First-principles data

r²SCAN predicts that SrRh2IrGa4 (space group R-3m) has an interband ε2 at 3 eV of 10 and an interband ε2 at 5 eV of 5.9.
r²SCAN gives Sr2PdPt4Ga3 (space group P-4m2) an interband ε2 at 3 eV of 11 and an interband ε2 at 5 eV of 5.5.
r2SCAN+rVV10 predicts that Y3Te2Se2 (space group C2/m) has an interband ε2 at 0.5 eV of 4.4, an interband ε2 at 0.75 eV of 2.7, an interband ε2 at 1 eV of 3.0, an interband ε2 at 1.25 eV of 2.6, an interband ε2 at 1.5 eV of 1.0 and an interband ε2 at 2 eV of 0.79.
r²SCAN predicts that Ba4Ge5Si2 (space group P2/m) has an interband ε2 at 0.5 eV of 33, an interband ε2 at 0.75 eV of 35, an interband ε2 at 1 eV of 29, an interband ε2 at 1.25 eV of 21, an interband ε2 at 1.5 eV of 18 and an interband ε2 at 2 eV of 15.
r²SCAN predicts that ScMgZr6 (space group Amm2) has an interband ε2 at 3 eV of 15 and an interband ε2 at 5 eV of 6.2.
r²SCAN gives Sc2Zn3Al3 (space group Pmmm) an interband ε2 at 0.5 eV of 40, an interband ε2 at 0.75 eV of 29, an interband ε2 at 1 eV of 28, an interband ε2 at 1.25 eV of 25, an interband ε2 at 1.5 eV of 22 and an interband ε2 at 2 eV of 21.
r²SCAN gives Sr2Pt4Zn3Si (space group P-4m2) an interband ε2 at 0.5 eV of 59, an interband ε2 at 0.75 eV of 51, an interband ε2 at 1 eV of 33, an interband ε2 at 1.25 eV of 30, an interband ε2 at 1.5 eV of 23 and an interband ε2 at 2 eV of 16.
r²SCAN gives SrPdGaSi2 (space group I-4m2) an interband ε2 at 3 eV of 18 and an interband ε2 at 5 eV of 7.5.
r²SCAN predicts that Zr4GaSn (space group P4/mcc) has an interband ε2 at 0.5 eV of 46, an interband ε2 at 0.75 eV of 38, an interband ε2 at 1 eV of 30, an interband ε2 at 1.25 eV of 20, an interband ε2 at 1.5 eV of 18 and an interband ε2 at 2 eV of 17.
r²SCAN gives CaYAu4Zn2 (space group P4/mmm) an interband ε2 at 0.5 eV of 101, an interband ε2 at 0.75 eV of 55, an interband ε2 at 1 eV of 42, an interband ε2 at 1.25 eV of 27, an interband ε2 at 1.5 eV of 14 and an interband ε2 at 2 eV of 6.5.
r²SCAN predicts that Hf5TiC6 (space group C2/m) has an interband ε2 at 0.5 eV of 26, an interband ε2 at 0.75 eV of 32, an interband ε2 at 1 eV of 25, an interband ε2 at 1.25 eV of 20, an interband ε2 at 1.5 eV of 17 and an interband ε2 at 2 eV of 15.
r²SCAN gives HoNi4Au (space group F-43m) an interband ε2 at 3 eV of 8.1 and an interband ε2 at 5 eV of 6.3.
r²SCAN gives LaCu4Zn2 (space group I4/mmm) an interband ε2 at 3 eV of 13 and an interband ε2 at 5 eV of 8.0.
r²SCAN predicts that Nb5N6 (space group P6_3/mcm) has an interband ε2 at 0.5 eV of 25, an interband ε2 at 0.75 eV of 13, an interband ε2 at 1 eV of 14, an interband ε2 at 1.25 eV of 22, an interband ε2 at 1.5 eV of 22 and an interband ε2 at 2 eV of 18.
r²SCAN gives BaAg6Sb2 (space group P4/mmm) an interband ε2 at 0.5 eV of 22, an interband ε2 at 0.75 eV of 33, an interband ε2 at 1 eV of 25, an interband ε2 at 1.25 eV of 18, an interband ε2 at 1.5 eV of 17 and an interband ε2 at 2 eV of 8.8.
r²SCAN predicts that Cr3Si-type Mo3Pt has an interband ε2 at 0.5 eV of 176, an interband ε2 at 0.75 eV of 87, an interband ε2 at 1 eV of 59, an interband ε2 at 1.25 eV of 50, an interband ε2 at 1.5 eV of 44 and an interband ε2 at 2 eV of 44.
r²SCAN predicts that BaPtAuAl5 (space group Imm2) has an interband ε2 at 3 eV of 15 and an interband ε2 at 5 eV of 5.8.
r²SCAN gives MgPtIn (space group P-62m) an interband ε2 at 0.5 eV of 47, an interband ε2 at 0.75 eV of 34, an interband ε2 at 1 eV of 42, an interband ε2 at 1.25 eV of 47, an interband ε2 at 1.5 eV of 34 and an interband ε2 at 2 eV of 16.
r²SCAN gives MgPt (space group P4/mmm) an interband ε2 at 0.5 eV of 7.8, an interband ε2 at 0.75 eV of 10, an interband ε2 at 1 eV of 17, an interband ε2 at 1.25 eV of 21, an interband ε2 at 1.5 eV of 21 and an interband ε2 at 2 eV of 17.
r2SCAN+rVV10 predicts that La6SbAs3S2 (space group C2/m) has an interband ε2 at 3 eV of 6.6 and an interband ε2 at 5 eV of 7.4.
r²SCAN predicts that MgZrZn3 (space group Cmcm) has an interband ε2 at 0.5 eV of 76, an interband ε2 at 0.75 eV of 50, an interband ε2 at 1 eV of 39, an interband ε2 at 1.25 eV of 35, an interband ε2 at 1.5 eV of 27 and an interband ε2 at 2 eV of 22.
r²SCAN gives Ta2Rh3Ir3 (space group Pmmm) an interband ε2 at 3 eV of 37 and an interband ε2 at 5 eV of 12.
r²SCAN predicts that Sc2RhSn6 (space group Cmmm) has an interband ε2 at 0.5 eV of 75, an interband ε2 at 0.75 eV of 52, an interband ε2 at 1 eV of 28, an interband ε2 at 1.25 eV of 25, an interband ε2 at 1.5 eV of 25 and an interband ε2 at 2 eV of 23.
r²SCAN gives Y5Mg2Ni2 (space group Cmce) an interband ε2 at 0.5 eV of 82, an interband ε2 at 0.75 eV of 54, an interband ε2 at 1 eV of 35, an interband ε2 at 1.25 eV of 26, an interband ε2 at 1.5 eV of 23 and an interband ε2 at 2 eV of 17.
r²SCAN gives TiNi5Zn2 (space group I4/mmm) an interband ε2 at 0.5 eV of 60, an interband ε2 at 0.75 eV of 40, an interband ε2 at 1 eV of 35, an interband ε2 at 1.25 eV of 40, an interband ε2 at 1.5 eV of 37 and an interband ε2 at 2 eV of 34.
r²SCAN predicts that Mg4PdPt2 (space group R-3m) has an interband ε2 at 3 eV of 7.5 and an interband ε2 at 5 eV of 3.6.
r²SCAN predicts that DyPd2Si2 (space group I4/mmm) has an interband ε2 at 0.5 eV of 35, an interband ε2 at 0.75 eV of 36, an interband ε2 at 1 eV of 30, an interband ε2 at 1.25 eV of 20, an interband ε2 at 1.5 eV of 14 and an interband ε2 at 2 eV of 11.
r²SCAN predicts that BaCuMg2S4 (space group Cmcm) has an interband ε2 at 0.5 eV of 18, an interband ε2 at 0.75 eV of 2.4, an interband ε2 at 1 eV of 3.4, an interband ε2 at 1.25 eV of 1.6, an interband ε2 at 1.5 eV of 1.1 and an interband ε2 at 2 eV of 1.5.
r2SCAN+rVV10 gives CoTeSe2 (space group P21/m) an interband ε2 at 0.5 eV of 31, an interband ε2 at 0.75 eV of 20, an interband ε2 at 1 eV of 21, an interband ε2 at 1.25 eV of 19, an interband ε2 at 1.5 eV of 16 and an interband ε2 at 2 eV of 19.
r²SCAN predicts that Ta2Mn3Si (space group P63/mmc) has an interband ε2 at 0.5 eV of 85, an interband ε2 at 0.75 eV of 57, an interband ε2 at 1 eV of 46, an interband ε2 at 1.25 eV of 47, an interband ε2 at 1.5 eV of 33 and an interband ε2 at 2 eV of 29.
r²SCAN predicts that TiNiRhAu (space group Pmmm) has an interband ε2 at 3 eV of 25 and an interband ε2 at 5 eV of 6.1.
r²SCAN predicts that ZrTaC (space group C2/m) has an interband ε2 at 3 eV of 12 and an interband ε2 at 5 eV of 10.